First-principles data

AsGaInP (space group Ima2, No. 46) / MACE-MPA-0 (machine-learned potential) / cell volume: 806.5 Å³ / number of formula units Z: 8 / volume per atom: 25.20 Å³
Cd3BeS2Se2 (space group Cmm2) / PBEsol / cell volume: 370.4 Å³ / number of formula units Z: 2 / volume per atom: 23.15 Å³
LiSn4Se8 (space group F-43m) / r2SCAN / unit-cell volume (Z = 4): 1366 Å³
BaIn$_{4}$Sn$_{4}$ (space group I4/mmm, No. 139) / r2SCAN+rVV10 / cell volume: 527.8 Å³ / number of atoms in the cell: 18
NY$_{2}$ (space group R$\bar{3}$m, No. 166) / rVV10 / cell volume (hexagonal axes, Z = 3): 189.9 Å³
TiIrO4 (space group Cmmm) / MACE-MPA-0 (machine-learned potential) / cell volume V: 133.1 Å³ / number of formula units Z: 2
Ni$_{5}$Np (space group P6/mmm, No. 191) / r2SCAN / unit cell volume (6 atoms): 79.62 Å³
AsRhSe (space group P2$_{1}$3, No. 198) / r2SCAN+rVV10 / volume of the conventional unit cell (12 atoms): 210.6 Å³ / volume per atom: 17.55 Å³
HfO$_{6}$Sr$_{2}$Zr (space group P4/mmm, No. 123) / PBE / conventional cell volume: 144.0 Å³ / number of formula units Z: 1
MgPuRh$_{2}$ (space group Fm$\bar{3}$m, No. 225) / r2SCAN / unit-cell volume: 284.0 Å³ / number of formula units Z: 4 / volume per atom: 17.75 Å³
Hf$_{3}$O$_{8}$Sn (space group P$\bar{4}$3m, No. 215) / PBEsol / cell volume V: 130.4 Å³ / number of atoms in the cell: 12 / volume per atom: 10.87 Å³
BrHfLuO$_{3}$ (space group P2$_{1}$/c, No. 14) / r2SCAN / volume of the unit cell: 382.6 Å³ / number of formula units Z: 4
CoFe$_{4}$Mn (space group Pm, No. 6) / PET-OMat-S (machine-learned potential) / unit cell volume: 67.90 Å³ / number of atoms in the cell: 6
AgBi$_{11}$O$_{28}$Ta$_{4}$ (space group P1, No. 1) / HSE06 / unit cell volume: 656.5 Å³ / number of formula units Z: 1
STeY$_{2}$ (space group R3m, No. 160) / PBEsol / unit cell volume (hexagonal axes): 287.5 Å³ / number of formula units Z: 3 / volume per atom: 23.96 Å³
hcp palladium / LDA / unit cell volume: 28.33 Å³ / number of atoms in the cell: 2
pyrite FeS2 (space group Pa-3) / r2SCAN+D4 / volume of the unit cell (12 atoms): 156.0 Å³ / volume per atom: 13.00 Å³
Ba$_{3}$CrNb$_{2}$O$_{9}$ (space group P$\bar{3}$m1, No. 164) / SevenNet-0 (machine-learned potential) / unit cell volume: 209.4 Å³ / number of formula units Z: 1 / volume per atom: 13.96 Å³
Nb6Cr7 (space group R-3m) / PBEsol / volume of the unit cell (hexagonal axes, Z = 3): 559.3 Å³ / volume per atom: 14.34 Å³
C$_{3}$Nb$_{2}$W (space group P$\bar{3}$m1, No. 164) / PET-OMAD-S (machine-learned potential) / cell volume V: 64.58 Å³ / number of formula units Z: 1 / volume per atom: 10.76 Å³
GeO$_{4}$Ti (space group Cmmm, No. 65) / PET-OMAD-S (machine-learned potential) / volume of the unit cell (Z = 2): 118.7 Å³
HfNiGe (space group F-43m) / r2SCANh / conventional cell volume: 196.0 Å³ / number of formula units Z: 4 / volume per atom: 16.33 Å³
As$_{3}$C$_{4}$Ta$_{2}$Ti$_{4}$ (space group P$\bar{6}$m2, No. 187) / r2SCAN / unit cell volume (13 atoms): 184.7 Å³
B1 zinc oxide / PBE / unit cell volume: 81.32 Å³ / number of atoms in the cell: 8
BaF$_{2}$O$_{2}$Sn (space group R3m, No. 160) / SevenNet-0 (machine-learned potential) / unit cell volume (hexagonal axes): 274.5 Å³ / number of formula units Z: 3
Gd$_{12}$InNi$_{6}$ (space group Im$\bar{3}$, No. 204) / PBE+U / volume of the unit cell (38 atoms): 956.1 Å³
rock-salt InSe (space group Fm-3m) / PBE+D3(BJ) / unit cell volume (Z = 4): 198.9 Å³
Au$_{6}$Cd$_{9}$CoPd$_{2}$ (space group C2/m, No. 12) / r2SCAN / unit cell volume: 652.3 Å³ / number of formula units Z: 2 / volume per atom: 18.12 Å³
C$_{2}$CsKPd (space group P3m1, No. 156) / r2SCAN / cell volume: 135.2 Å³ / number of atoms in the cell: 5
Gd$_{2}$LiO$_{6}$Ru (space group P2$_{1}$/c, No. 14) / r2SCAN / unit cell volume (20 atoms): 230.4 Å³
zinc-blende lithium iodide / PET-OMAD-S (machine-learned potential) / conventional cell volume (8 atoms): 253.3 Å³
CrMn$_{2}$O$_{6}$Os (space group R3, No. 146) / r2SCAN+U / unit cell volume (hexagonal axes): 318.9 Å³ / number of atoms in the cell: 30 / volume per atom: 10.63 Å³